According to MACE-MPA-0 (machine-learned potential), Hf3Si3N8 in C2 has a volume of the conventional unit cell (Z = 2) of 330.5 Å³.
According to PBEsol, MgCaAsBr in P4/nmm has a volume of the conventional unit cell of 194.0 Å³ and a number of atoms in the cell of 8.
According to PET-OMat-S (machine-learned potential), Sn₂PbCdSe₄ (tin lead cadmium selenide) in Cmmm has a volume of the conventional unit cell (16 atoms) of 437.1 Å³.
At the SevenNet-l3i5 (machine-learned potential) level, MgAlGaO₄ (magnesium aluminum gallium oxide) in Imma shows a volume of the conventional unit cell of 287.6 Å³ and a number of formula units Z of 4.
At the MACE-MPA-0 (machine-learned potential) level, La₂NiAlO₆ (lanthanum nickel aluminum oxide) in C2/m shows a volume of the conventional unit cell of 231.7 Å³ and a number of atoms in the cell of 20.
According to PBEsol, C40 chromium disilicide has a volume of the conventional unit cell (9 atoms) of 104.3 Å³.
At the r²SCAN+rVV10 level, CsZrSe₂ (cesium zirconium selenide) in R-3m shows a volume of the conventional unit cell (hexagonal axes) of 334.9 Å³ and a number of formula units Z of 3.
At the MACE-MPA-0 (machine-learned potential) level, Ti₂NiAl₃ intermetallic in Cmmm shows a volume of the conventional unit cell (12 atoms) of 177.8 Å³.